Within r2SCAN+U, Ba3SrCo4O12 (Pm, #6) is found to have a mean electron mass of 38.00 electron masses.

Zr5In3Se (P63/mcm, #193) was studied in DFT-r2SCAN, where its mean interband ε2 from 800 to 2500 nm equals 30.

Ca3In2 (C2/c, #15) was studied in DFT-r2SCAN, where its states at the Fermi level equals 0.58 per eV per atom.

Within r2SCAN with HSE06 band edges, the Co vacancy (VCo) in monoclinic cobalt diarsenide (remark: further charges may be stable) is found to have a transition level above valence band (+1/0) of 0.27 eV and a transition level below conduction band (+1/0) of 0.01 eV.

Within DFT-r2SCAN, Nb2CoSi2 (Immm, #71) is found to have an interband ε2 (0.5 eV) of 46, an interband ε2 (0.75 eV) of 36, an interband ε2 (1 eV) of 28, an interband ε2 (1.25 eV) of 24, an interband ε2 (1.5 eV) of 25 and an interband ε2 (2 eV) of 22.

Hf8C5 (R-3m, #166) was studied in DFT-r2SCAN, where its energy of formation equals -0.9 eV per atom.

Within DFT-r2SCAN, TaMoW6 (P4/mmm, #123) is found to have a volume of 16 Å³ per atom.

orthorhombic CaAg(010) deposited on tetragonal CuAlS2(110) was studied in r2SCAN+rVV10 with HSE06 band edges (remark: this method failed a lab check: a barrier's change between two metals on one substrate), where its electron barrier equals 1.23 eV and its hole barrier equals 1.90 eV.

Sr3Sc2ZrO9 (P-3m1, #164) was studied in DFT-r2SCAN, where its energy of formation equals -3.2 eV per atom.

Within r2SCAN+rVV10, C8H11ClCoN3O5P (C2/m, #12) is found to have a field gradient Vzz (Co) of -15.2 ×10²¹ V/m², a field gradient's asymmetry (Co) of 0.30, a quadrupole coupling size (Co) of 154 MHz, a highest NQR line (Co) of 32.8 MHz, a field gradient Vzz (P) of 2.69 ×10²¹ V/m² and a field gradient's asymmetry (P) of 0.04.

Within DFT-r2SCAN, Mg2IrIn (I-4m2, #119) is found to have a resistivity times mean free path along worst axis of 16.0 ×10⁻¹⁶ Ω m².

Within DFT-r2SCAN, Li4Ba3As4 (Immm, #71) is found to have an energy above hull of 0.0 meV/atom, a cohesive energy of 3.29 eV/atom and a density of 4.58 g/cm³.

Within DFT-r2SCAN, Sr2Ga5Ge3 (P-4m2, #115) is found to have a wavelength (dip in reflectance) of 540 nm and a reflectance (dip in reflectance) of 58 %.

Within PBEsol+SOC, MnCo4Al5 (P4/mmm, #123) (uniaxial strain ε = +1.5% along [100]) is found to have a net moment of 0.2 μB per atom.

Ti4MoC2N3 (R3m, #160) was studied in DFT-r2SCAN (remark: doubtful: it includes the strain energy of another functional's geometry), where its energy of formation equals -1.3 eV per atom.

Within r2SCAN+D4, C16H4Br4N4 (P-1, #2) (under biaxial strain of +3.6% in the (100) plane, other dimensions fixed) (remark: doubtful) is found to have a mean electron mass of 2.75 electron masses.

Within DFT-r2SCAN, iron diboride (FeB2) (Pmmn, #59) is found to have an electrons per atom (filled shells, Fe 3d) of 6.8, a band centre from the Fermi level (filled shells, Fe 3d) of -2.94 eV, an electrons per atom (filled shells, B 2p) of 2.4 and a band centre from the Fermi level (filled shells, B 2p) of -5.55 eV.

The neutral Ge vacancy (VGe) in CaAu2GaGe (P4/nmm, #129) (supercell of 30 atoms) was studied in r2SCAN+SOC, where its density of states within about 0.4 eV of the Fermi level equals 0.403 states/eV per atom.

Within HSE03, MnFe5Ga6 (Immm, #71) (remark: not the ground state) is found to have a density of states within about 0.4 eV of the Fermi level of 0.251 states/eV per atom, a spin polarisation near the Fermi level of -10.74 % and a largest spin moment on one atom of 3.598 μB.

Within DFT-r2SCAN, Cs3B6H12Se4Br (P63mc, #186) is found to have a strongest infrared line of 1049 cm-1, a strongest infrared line's intensity of 1350 km/mol, a total infrared intensity of 6913 km/mol and a highest polar longitudinal frequency of 2550 cm-1.

PZT 50/50 (Pb2ZrTiO6) (P4mm, #99) was studied in DFT-r2SCAN, where its distance to the next valence band equals 0.58 eV.

Ga4SbAs3 (P-43m, #215) was studied in r2SCAN+rVV10 shifted to the HSE06 gap, where its direct absorption at 589 nm equals 6.1 per μm and its efficiency of an ideal solar cell 0.5 μm thick by direct absorption equals 24.9 %.

Sr2CaPt4Ga3 (P-4m2, #115) was studied in DFT-r2SCAN, where its interband ε2 (0.5 eV) equals 71, its interband ε2 (0.75 eV) equals 50, its interband ε2 (1 eV) equals 24, its interband ε2 (1.25 eV) equals 22, its interband ε2 (1.5 eV) equals 19 and its interband ε2 (2 eV) equals 8.9.

Mg4Au4Al3Ga (P-43m, #215) was studied in DFT-r2SCAN, where its volume equals 20 Å³ per atom.

Within r2SCAN+rVV10 shifted to the HSE06 gap, C22H32N12O10Zn (P-1) is found to have an onset of direct absorption at 1 per μm of 3.85 eV, a calculated onset above band gap of 0.04 eV, an onset of direct absorption at 10 per μm of 4.44 eV, a direct absorption at 589 nm of 0.00 per μm and an efficiency of an ideal solar cell 0.5 μm thick by direct absorption of 0.1 %.

Within r2SCAN + SOC, ZrTe5 (Cmcm) (remark: The undoped crystal's own electrons and holes change the coefficient by 10 μV/K or more up to 10¹⁹ per cm³ at 300 K, up to 10²⁰ at 600 K and up to 10²⁰ at 900 K, and the second set's often at heavier doping and lower temperature too. Those values, of which some even have their sign reversed, hang on the gap, and on giving electrons and holes the same relaxation time. r2SCAN usually makes a gap too narrow. HSE06 gives these bands a gap of 0.07 eV) is found to have a undoped conductivity over relaxation time (a, 300 K) of 3.6 ×10¹⁸ per Ω m s and a undoped conductivity over relaxation time (a, 900 K) of 34 ×10¹⁸ per Ω m s.

double perovskite Ca2InSbO6 was studied in DFT-r2SCAN, where its static permittivity equals 16.

α-GaF3(0001) covered by monoclinic As2Te3(100) was studied in r2SCAN+rVV10 with HSE06 band edges, where its valence offset (film less substrate) equals 6.11 eV and its conduction offset (film less substrate) equals -0.99 eV.

rubidium tetraperoxotantalate (Rb3Ta(O2)4) (I-42m, #121) was studied in Boltzmann equation in r2SCAN, where its share of the lattice thermal conductivity that is tunnelling between modes at 300 K by the Boltzmann equation in r2SCAN equals 30.76 %, its ratio of the best direction's lattice thermal conductivity to the worst's at 300 K by the Boltzmann equation in r2SCAN equals 1.11, its lattice thermal conductivity in its worst direction at 300 K by the Boltzmann equation in r2SCAN equals 0.72 W/(m K), its mean width of the phonons, as a share of their frequency, at 300 K by the Boltzmann equation in r2SCAN equals 7.30 %, its mean lattice thermal conductivity at 300 K by the Boltzmann equation in r2SCAN equals 0.77 W/(m K) and its mean lattice thermal conductivity in r2SCAN at 300 K in grains of 20 nm equals 0.607 W/(m K).

Within r2SCAN+rVV10, CsKNa2S2 (P4mm, #99) is found to have an energy above hull of 25 meV/atom, a cohesive energy of 2.98 eV/atom and a density of 2.81 g/cm³.

Within r2SCAN+U, Zn2Co3O8 (P63mc, #186) is found to have a volume of 10 Å³ per atom.

Within DFT-r2SCAN, a (100) slab of MnAl10 (Fd-3m, #227) (outermost layer 2 Al, subsurface 4 Al) is found to have a work function of 4.3 eV.